{"formula": "AlNi2Hf2Sb", "sg": "I-42d, No. 122", "xc": "HSE06 with spin–orbit coupling", "intrinsic a-axis conductivity normalised by the relaxation time τ at 300 K [×10¹⁸ per Ω m s]": 2.9e-05, "intrinsic a-axis conductivity normalised by the relaxation time τ at 600 K [×10¹⁸ per Ω m s]": 0.034, "intrinsic a-axis conductivity normalised by the relaxation time τ at 900 K [×10¹⁸ per Ω m s]": 0.48, "undoped electrical conductivity over relaxation time along the c axis at 300 K [×10¹⁸ per Ω m s]": 1.6e-05, "undoped electrical conductivity over relaxation time along the c axis at 600 K [×10¹⁸ per Ω m s]": 0.025, "undoped electrical conductivity over relaxation time along the c axis at 900 K [×10¹⁸ per Ω m s]": 0.38}
{"formula": "SrCoZn3", "sg": "Pm-3m", "xc": "r²SCAN with spin–orbit coupling", "orbital moment per Co atom (M ∥ a) [Bohr magnetons]": 0.048}
{"formula": "CuAlSiSe4", "sg": "I-4", "xc": "r2SCAN meta-GGA", "maximum thickness-shear-mode (TSM) coupling coefficient k² [%]": 0.3, "max. e31,f (clamped film) [C/m2]": 0.12, "maximum piezoelectric energy-harvesting figure of merit (FOM) [GPa]": 0.18}
{"formula": "AlScLa2S6(001) surface", "sg": "P21/c, No. 14", "case": "outermost layer a half layer of La2S2, subsurface 2 S, ScAl, 2 S and La2S2, from the bulk band edges", "xc": "HSE06 hybrid DFT", "surface electron affinity (EA) [eV]": 2.63}
{"formula": "Rh2NiCaB", "sg": "P4/mmm, No. 123", "xc": "r2SCAN meta-GGA", "absorption cross section per unit volume of a small sphere in water from 400 to 700 nm [μm²/μm³]": 16, "absorption cross section per unit volume of a small sphere in water from 700 to 1350 nm [μm²/μm³]": 3.8}
{"formula": "WPtBaO6", "sg": "P312, No. 149", "xc": "r2SCAN meta-GGA", "principal EFG component V_zz at the O site [×10²¹ V/m²]": 9.23, "EFG asymmetry (O)": 0.23, "absolute value of the nuclear quadrupole coupling constant of oxygen [MHz]": 5.72, "maximum oxygen nuclear quadrupole resonance (NQR) frequency [MHz]": 1.70}
{"formula": "GaNb4GeC2", "sg": "P-6m2, No. 187", "xc": "SG4", "calculated VBM–CBM gap [eV]": 0.00}
{"formula": "RuNaF6", "sg": "R-3, No. 148", "xc": "r2SCAN meta-GGA", "spacing between the uppermost valence band and the next one of like spin [eV]": 0.01}
{"formula": "C10H5IO3", "sg": "P-1", "xc": "r2SCAN meta-GGA", "r²SCAN bandgap excluding SOC [eV]": 2.36}
{"formula": "Ru5Y2GeB2", "sg": "P4/mbm, No. 127", "xc": "r2SCAN meta-GGA", "formation energy from the elements [eV per atom]": -0.51}
{"formula": "IrFeTi2", "sg": "P4/mmm, No. 123", "xc": "PET-OMat-S (machine-learned potential)", "K_0 [GPa]": 185}
{"formula": "SnHgRb2Te4", "sg": "I-42m, No. 121", "xc": "r²SCAN+rVV10 and r²SCAN", "main Raman peak position [1/cm]": 130, "percent of the area under the Raman spectrum due to the strongest band": 50, "scattering efficiency of the strongest Raman-active phonon [×10⁻⁹ per cm per sr]": 26000, "sum of the scattering efficiencies of all Raman lines [×10⁻⁹ per cm per sr]": 52000, "orientationally averaged clamped-ion permittivity": 7.48}